- cubic HfAg3 intermetallic [Pm-3m], at the lattice parameters of VAg3: r2SCAN meta-GGA DOS within ~0.2 eV of EF 1.050 states/eV per atom, mean Fermi velocity ⟨vF⟩ 3.522 10⁵ m/s
- FeNiSb4 [P2/m]: r2SCAN meta-GGA number of electrons in occupied 3d states per Fe atom 7.0, iron 3d band centre (filled states only, Fermi level at zero) -1.95 eV, number of electrons in occupied 3d states per Ni atom 8.9, nickel 3d band centre (filled states only, Fermi level at zero) -2.50 eV, number of electrons in occupied 5s states per Sb atom 1.7, antimony 5s band centre (filled states only, Fermi level at zero) -9.47 eV
- tetragonal titanium iridium boride (Ti2IrB2) [P4/mbm]: r2SCAN meta-GGA unscreened plasma frequency 4.29 eV, square root of the mean-square Fermi velocity 4.31 ×10⁵ m/s, product of resistivity and mean free path 12.1 ×10⁻¹⁶ Ω m², ωp,min 3.03 eV, largest principal plasma frequency 6.07 eV, ρλ product along the best axis 6.40 ×10⁻¹⁶ Ω m²
- rhombohedral Sb(0001) slab [R-3m]: r2SCAN+D4 work function φ 4.1 eV [experiment: Sb (rhombohedral, R-3m): work function 4.55 eV]
- tetragonal titanium tin oxide (TiSn2O4) [P4_2/mbc], Ti_Sn: r2SCAN with HSE06 band edges (remark: further charges may be stable) E(2+/+) - E_VBM 1.12 eV, E_CBM - E(2+/+) 0.83 eV
- Yb2Sn2O7 [Fd-3m]: r2SCAN meta-GGA depth of the other spin channel's band edge below the valence band maximum 0.16 eV, CBM offset between the two spin channels 2.62 eV
- P63/mmc AgCoO2(0001) on P63/mmc BN(0001): r2SCAN+rVV10 with HSE06 band edges valence-band offset (AgCoO2 minus BN) 2.83 eV, conduction-band offset (AgCoO2 minus BN) 0.11 eV
- NbMo2Se4Te2, Te_Se[0] (next to 2 Mo and 1 Nb) in a sheet, vs. pure elements, 27 atoms/cell: WC (remark: doubtful: it includes the strain energy of another functional's geometry) E_form 0.7 eV
- YRh2(111) contact on hexagonal BN(0001): r2SCAN+rVV10 with HSE06 band edges (remark: this method failed a lab check: a barrier's change between two metals on one substrate) n-SBH 1.90 eV, p-SBH 3.61 eV
- rhombohedral Ta6C3N [R3]: MACE-MPA-0 (machine-learned potential) C44 128.6 GPa, Poisson's ratio (Hill) 0.310, aggregate compressional wave velocity VP 5.698 km s⁻¹, S-wave velocity of the polycrystalline material 2.989 km s⁻¹, Debye temperature from elastic wave velocities 426.0 K
- orthorhombic calcium indium sulfide (CaIn2S4) [Cccm], S_In, in the growth regime where the defect forms most readily: r2SCAN with HSE06 band edges (remark: further charges may be stable) charge-state +1 formation energy (EF at the VB maximum) 0.64 eV, charge-state 0 formation energy (EF at the VB maximum) 1.69 eV, charge-state -1 formation energy (EF at the VB maximum) 2.95 eV
- ScAlF6 [R-3]: r2SCAN meta-GGA K0 21 GPa